DFT results

lanthanum yttrium tungsten carbide (LaYW<sub>2</sub>C<sub>3</sub>) in #8
functional: r2SCAN meta-GGA
EFG V<sub>zz</sub> (La): -14.3 ×10²¹ V/m²
La quadrupolar asymmetry parameter η<sub>Q</sub>: 0.43
magnitude of e²qQ/h at the La site: 71.4 MHz
highest NQR transition frequency for La: 15.0 MHz
EFG V<sub>zz</sub> (Y): 4.09 ×10²¹ V/m²
Y quadrupolar asymmetry parameter η<sub>Q</sub>: 0.94

Ti-Nb-Ir compound Ti<sub>4</sub>NbIr in #12
functional: r2SCAN meta-GGA
EFG V<sub>zz</sub> (Nb): 5.78 ×10²¹ V/m²
Nb quadrupolar asymmetry parameter η<sub>Q</sub>: 0.88
magnitude of e²qQ/h at the Nb site: 44.8 MHz
highest NQR transition frequency for Nb: 6.97 MHz

BaCmF5 in C2/c
functional: r2SCAN meta-GGA
EFG V<sub>zz</sub> (Ba): 5.90 ×10²¹ V/m²
Ba quadrupolar asymmetry parameter η<sub>Q</sub>: 0.73
magnitude of e²qQ/h at the Ba site: 33.7 MHz
highest NQR transition frequency for Ba: 18.3 MHz

La-Ga-Sn compound La<sub>8</sub>GaSn<sub>2</sub> in #12
functional: r2SCAN meta-GGA
EFG V<sub>zz</sub> (Ga): 2.71 ×10²¹ V/m²
Ga quadrupolar asymmetry parameter η<sub>Q</sub>: 0.63
magnitude of e²qQ/h at the Ga site: 11.2 MHz
highest NQR transition frequency for Ga: 5.97 MHz
EFG V<sub>zz</sub> (Sn): -4.65 ×10²¹ V/m²
Sn quadrupolar asymmetry parameter η<sub>Q</sub>: 0.84

barium strontium hafnium oxide (BaSr<sub>2</sub>Hf<sub>2</sub>O<sub>7</sub>) in #139
functional: r2SCAN meta-GGA
EFG V<sub>zz</sub> (Ba): 2.89 ×10²¹ V/m²
Ba quadrupolar asymmetry parameter η<sub>Q</sub>: 0.00
magnitude of e²qQ/h at the Ba site: 16.5 MHz
highest NQR transition frequency for Ba: 8.25 MHz
EFG V<sub>zz</sub> (Sr): -7.98 ×10²¹ V/m²
Sr quadrupolar asymmetry parameter η<sub>Q</sub>: 0.00

Mg-Pd-Ag compound MgPdAg<sub>14</sub> in #38
functional: r2SCAN meta-GGA
EFG V<sub>zz</sub> (Mg): -0.49 ×10²¹ V/m²
Mg quadrupolar asymmetry parameter η<sub>Q</sub>: 0.62
magnitude of e²qQ/h at the Mg site: 2.38 MHz
highest NQR transition frequency for Mg: 0.670 MHz
EFG V<sub>zz</sub> (Pd): 4.32 ×10²¹ V/m²
Pd quadrupolar asymmetry parameter η<sub>Q</sub>: 0.19

potassium silver cadmium fluoride (K<sub>4</sub>AgCd<sub>3</sub>F<sub>12</sub>) in #229
functional: r2SCAN meta-GGA
EFG V<sub>zz</sub> (Cd): 6.51 ×10²¹ V/m²
Cd quadrupolar asymmetry parameter η<sub>Q</sub>: 0.00

silver telluride (Ag<sub>2</sub>Te) in #59
functional: r2SCAN meta-GGA
EFG V<sub>zz</sub> (Ag): 4.25 ×10²¹ V/m²
Ag quadrupolar asymmetry parameter η<sub>Q</sub>: 0.04
EFG V<sub>zz</sub> (Te): -11.7 ×10²¹ V/m²
Te quadrupolar asymmetry parameter η<sub>Q</sub>: 0.93

C<sub>3</sub>H<sub>12</sub>CuN<sub>2</sub>O<sub>9</sub>S in #2
functional: r²SCAN+rVV10
EFG V<sub>zz</sub> (S): -1.10 ×10²¹ V/m²
S quadrupolar asymmetry parameter η<sub>Q</sub>: 0.77
magnitude of e²qQ/h at the S site: 1.84 MHz
highest NQR transition frequency for S: 1.01 MHz

Sc-Zr-Cu compound ScZrCu<sub>2</sub> in #63
functional: r2SCAN meta-GGA
EFG V<sub>zz</sub> (Sc): 0.83 ×10²¹ V/m²
Sc quadrupolar asymmetry parameter η<sub>Q</sub>: 0.08
magnitude of e²qQ/h at the Sc site: 4.39 MHz
highest NQR transition frequency for Sc: 0.941 MHz
EFG V<sub>zz</sub> (Zr): -1.97 ×10²¹ V/m²
Zr quadrupolar asymmetry parameter η<sub>Q</sub>: 0.57

Rb3ZnMn2F9 in P-3m1
functional: r²SCAN+U
EFG V<sub>zz</sub> (Zn): 0.126 ×10²¹ V/m²
Zn quadrupolar asymmetry parameter η<sub>Q</sub>: 0.00
magnitude of e²qQ/h at the Zn site: 0.372 MHz
highest NQR transition frequency for Zn: 0.112 MHz
EFG V<sub>zz</sub> (Mn): -0.074 ×10²¹ V/m²
Mn quadrupolar asymmetry parameter η<sub>Q</sub>: 0.00

calcium magnesium germanide (CaMgGe) in #62
functional: r2SCAN meta-GGA
EFG V<sub>zz</sub> (Ca): 1.17 ×10²¹ V/m²
Ca quadrupolar asymmetry parameter η<sub>Q</sub>: 0.25
magnitude of e²qQ/h at the Ca site: 1.15 MHz
highest NQR transition frequency for Ca: 0.245 MHz
EFG V<sub>zz</sub> (Mg): 0.50 ×10²¹ V/m²
Mg quadrupolar asymmetry parameter η<sub>Q</sub>: 0.31

K2TcI2Br4 in C2/m
functional: r²SCAN+rVV10
EFG V<sub>zz</sub> (Br): 31.0 ×10²¹ V/m²
Br quadrupolar asymmetry parameter η<sub>Q</sub>: 0.02
magnitude of e²qQ/h at the Br site: 231 MHz
highest NQR transition frequency for Br: 116 MHz

MgMnCu4In2 in P4/mmm
functional: r2SCAN meta-GGA
EFG V<sub>zz</sub> (Mg): -0.16 ×10²¹ V/m²
Mg quadrupolar asymmetry parameter η<sub>Q</sub>: 0.00
magnitude of e²qQ/h at the Mg site: 0.788 MHz
highest NQR transition frequency for Mg: 0.236 MHz
EFG V<sub>zz</sub> (Mn): 0.39 ×10²¹ V/m²
Mn quadrupolar asymmetry parameter η<sub>Q</sub>: 0.00

francium tungsten iodide (Fr<sub>2</sub>WI<sub>6</sub>) in #225
functional: r²SCAN+U+rVV10
EFG V<sub>zz</sub> (Fr): 2.26 ×10²¹ V/m²
Fr quadrupolar asymmetry parameter η<sub>Q</sub>: 0.00
EFG V<sub>zz</sub> (W): 27.9 ×10²¹ V/m²
W quadrupolar asymmetry parameter η<sub>Q</sub>: 0.01
EFG V<sub>zz</sub> (I): 43.0 ×10²¹ V/m²
I quadrupolar asymmetry parameter η<sub>Q</sub>: 0.22

NaTb(SO<sub>4</sub>)<sub>2</sub>·H<sub>2</sub>O in #152
functional: r2SCAN meta-GGA
EFG V<sub>zz</sub> (Na): -1.01 ×10²¹ V/m²
Na quadrupolar asymmetry parameter η<sub>Q</sub>: 0.67
magnitude of e²qQ/h at the Na site: 2.55 MHz
highest NQR transition frequency for Na: 1.37 MHz
EFG V<sub>zz</sub> (H): 4.18 ×10²¹ V/m²
H quadrupolar asymmetry parameter η<sub>Q</sub>: 0.12